- CaMgIn4 (Immm): r2SCAN volume of the unit cell (Z = 2) 314.6 Å³, volume per atom 26.22 Å³
- Cu4CdHgBr8 (Amm2): revTPSS volume of the unit cell 773.7 Å³, number of atoms in the cell 28
- LiFePd2 (Fm-3m): r2SCAN volume of the unit cell (16 atoms) 215.2 Å³
- Ba2Sr2ZnAu (P-4m2): HISS volume of the unit cell 259.6 Å³, number of formula units Z 1, volume per atom 43.27 Å³
- Li7NH4 (I4/mmm): r2SCAN volume of the unit cell (24 atoms) 204.7 Å³
- Hf2TeSe (Pmc21): HSE06 volume of the unit cell 175.4 Å³, number of formula units Z 2
- cubic perovskite SrNbO3: PBEsol volume of the unit cell (5 atoms) 64.62 Å³, volume per atom 12.92 Å³
- LaRhIn4Si2 (P4/mmm): r2SCAN+SOC volume of the unit cell (Z = 1) 177.5 Å³, volume per atom 22.18 Å³
- Tl3InF4 (I4mm): r2SCAN+rVV10 volume of the unit cell (Z = 2) 318.3 Å³
- InCu2Sb (Pmmm): r2SCAN volume of the unit cell (4 atoms) 77.80 Å³
- Li2TiWO6 (R3): HSE06 volume of the unit cell (hexagonal axes) 316.2 Å³, number of formula units Z 3, volume per atom 10.54 Å³
- YMoN2 (Pnma): r2SCAN volume of the unit cell (Z = 4) 192.0 Å³
- Pb5ZnS4Se2 (Amm2): rev-vdW-DF2 volume of the unit cell 621.7 Å³, number of formula units Z 2
- BaIr2Si2 (Fddd): r2SCAN volume of the unit cell 819.2 Å³, number of atoms in the cell 40
- CdZn3Se4 (R3m): MACE-MPA-0 (machine-learned potential) volume of the unit cell (hexagonal axes, 24 atoms) 605.7 Å³, volume per atom 25.24 Å³
- GeSb2Te4 (I-4m2): PBEsol volume of the unit cell 429.9 Å³, number of formula units Z 2
- Ga3In2P4Sb (Cm): r2SCAN+rVV10 volume of the unit cell 472.6 Å³, number of atoms in the cell 20
- Au2CuInSn4 (P2/m): PBEsol volume of the unit cell (8 atoms) 182.9 Å³
- TaWSi4 (Cmmm): r2SCAN volume of the unit cell 167.2 Å³, number of formula units Z 2
- WSe3 (Imma): HSE06 volume of the unit cell (16 atoms) 364.1 Å³, volume per atom 22.76 Å³
- Cr2ReB (Cmcm): r2SCAN volume of the unit cell 169.1 Å³, number of atoms in the cell 16
- Y2GeMoO8 (I-4): LC-ωPBE volume of the unit cell 283.5 Å³, number of atoms in the cell 24, volume per atom 11.81 Å³
- Ca2PdSn (P4/mmm): OFR2 volume of the unit cell 96.06 Å³, number of atoms in the cell 4
- FeRu (P4/mmm): r2SCAN+rVV10 (remark: doubtful) volume of the unit cell 23.55 Å³, number of formula units Z 1
- Cd2TeSO8 (P-4m2): HSE06 volume of the unit cell (Z = 1) 325.8 Å³
- Ge2S3Te (P3m1): PBE+D3(BJ) volume of the unit cell (6 atoms) 126.5 Å³
- 9R Li (R-3m): PBEsol volume of the unit cell (hexagonal axes, 9 atoms) 180.7 Å³, volume per atom 20.08 Å³
- HfGe3O8 (Immm): PBEsol volume of the unit cell 245.5 Å³, number of atoms in the cell 24
- hexagonal NbB2: optB88-vdW volume of the unit cell (3 atoms) 27.98 Å³
- TaPtSe4 (C2/m): LDA volume of the unit cell 256.9 Å³, number of formula units Z 2, volume per atom 21.41 Å³
- La3Al2Ge2 (Immm): r2SCAN volume of the unit cell 367.2 Å³, number of atoms in the cell 14
- Sr2RuS4 (I4/mmm): OFR2 volume of the unit cell (Z = 2) 312.6 Å³